First-principles data

* ScInTe2 (space group R-3m): r2SCAN+rVV10 cell volume V (hexagonal axes) 361.3 Å³, number of atoms in the cell 12
* Ba2Ta5Nb10O32 (space group P1): DFT-r2SCAN cell volume V (Z = 1) 625.7 Å³
* AlAg (space group P4/mmm): EAM (force field) conventional cell volume (2 atoms) 33.48 Å³
* Cd6S3Se2Te (space group P3m1): SevenNet-l3i5 (machine-learned potential) unit-cell volume (12 atoms) 348.0 Å³
* Na4MgSi2Se6 (space group C2): DFT-HSE06 unit cell volume 614.8 Å³, number of formula units Z 2
* CrPHS (space group R3m): r2SCAN+rVV10 volume of the conventional unit cell (hexagonal axes) 162.2 Å³, number of atoms in the cell 12
* ordered PdGe0.2Si0.8 (space group P4/mmm): DFT-r2SCAN cell volume V (10 atoms) 145.2 Å³
* BiTiNbO6 (space group Pna21): r2SCAN+rVV10 volume of the conventional unit cell (36 atoms) 438.8 Å³